Computed values

PBEsol+DMFT predicts that Ca2NiO3F [P4/nmm] (cell parameters taken from Sr2NiO3F) has a linear specific heat coefficient γ of 54.173 mJ/(mol K²). PBEsol+DMFT gives WPd2 [Immm] a linear specific heat coefficient γ of 3.882 mJ/(mol K²). PBEsol+DMFT gives Co3Cu [Imm2] a linear specific heat coefficient γ of 70.36 mJ/(mol K²). PBEsol+DMFT predicts that Ti2ZnGa [P4/mmm] has a linear specific heat coefficient γ of 13.116 mJ/(mol K²). PBEsol+DMFT gives Nb4Ni4SiGe3 [I4mm] a linear specific heat coefficient γ of 30.84 mJ/(mol K²). PBEsol+DMFT gives Ti3Ge [Pm-3m] a linear specific heat coefficient γ of 14.460 mJ/(mol K²). PBEsol+DMFT predicts that Co6CuAg [Pmm2] (pressure: 5 GPa) has a linear specific heat coefficient γ of 252.88 mJ/(mol K²). PBEsol+DMFT predicts that D022 TiAl3 [I4/mmm] has a linear specific heat coefficient γ of 4.436 mJ/(mol K²).